DFT results

crystal & symmetry & theory & plasma energy [eV] & v$_F$,rms [×10⁵ m/s] & resistivity–mean free path product (ρλ) [×10⁻¹⁶ Ω m²] & lowest plasma frequency ω$_p$ [eV] & max. plasma freq. [eV] & electrical resistivity times electron mean free path (ρ·λ) for transport along the best axis [×10⁻¹⁶ Ω m²] \\
\hline
MgPd2PtB & P4/mmm & DFT (r2SCAN) & 4.71 & 4.92 & 11.7 & 4.68 & 4.73 & 11.2 \\
Co12NdB6 & #166 & DFT (r2SCAN) & 2.74 & 2.24 & 17.5 & 2.43 & 2.88 & 17.3 \\
Sr$_4$In$_3$Ge & Pmm2, No. 25 & DFT (r2SCAN) & 1.39 & 3.03 & 89.2 & 0.48 & 1.93 & 50.1 \\
Tl2InPaSe4 & P2/m & r2SCAN+rVV10 & 1.71 & 2.82 & 51.7 & 0.86 & 2.31 & 28.2 \\
ordered Ga$_{0.5}$Al$_{0.5}$ & C2/m, No. 12 & DFT (r2SCAN) & 12.84 & 16.9 & 5.21 & 12.49 & 13.39 & 4.85 \\
La$_2$ScCu & P4mm, No. 99 & DFT (r2SCAN) & 3.25 & 3.11 & 16.1 & 1.37 & 3.86 & 11.9 \\
Y$_3$PN$_5$ & I4/mcm, No. 140 & DFT (r2SCAN) & 2.52 & 2.71 & 22.2 & 2.45 & 2.66 & 21.0 \\
YRuZn & Imma, No. 74 & DFT (r2SCAN) & 4.29 & 4.59 & 12.9 & 4.12 & 4.48 & 11.5 \\
Nb$_5$Cr$_4$Fe & P4/mmm, No. 123 & DFT (r2SCAN) & 5.06 & 4.56 & 9.74 & 4.11 & 5.47 & 8.27 \\
LaPdZn2In & Imm2 & DFT (r2SCAN) & 5.26 & 6.01 & 11.2 & 4.52 & 5.90 & 8.99 \\
Y$_2$ZrGe$_2$ & P4/mbm, No. 127 & DFT (r2SCAN) & 1.59 & 2.00 & 44.2 & 1.55 & 1.61 & 41.5 \\
CaAgGa & P-6m2 & DFT (r2SCAN) & 5.57 & 7.56 & 12.8 & 5.38 & 5.94 & 12.4 \\
PdAl$_6$ & Cmcm, No. 63 & DFT (r2SCAN) & 6.53 & 8.31 & 10.3 & 5.35 & 7.12 & 8.87 \\
Y2CoAu & P4/mmm & DFT (r2SCAN) & 4.00 & 5.17 & 17.3 & 2.29 & 4.62 & 13.6 \\
Hf$_2$NiSb & P2$_1$/m, No. 11 & DFT (r2SCAN) & 3.02 & 3.14 & 18.4 & 2.23 & 4.02 & 10.7 \\
Fe$_5$NiSi$_2$ & P-4m2, No. 115 & DFT (r2SCAN) & 5.53 & 4.68 & 9.57 & 5.34 & 5.63 & 9.54 \\